First-principles data

Compound  Symmetry  Case  Theory  Result
As2NbTa  #44  +2.4% biaxial strain in the (001) plane, other dimensions held  DFT-r2SCAN  strain-induced change in total energy 26.07 meV/atom; mean in-plane stress (negative in compression) 9.613 GPa
CaNaO9P3  #2  -  r²SCAN+rVV10  magnetization M 0.00 Bohr magnetons per atom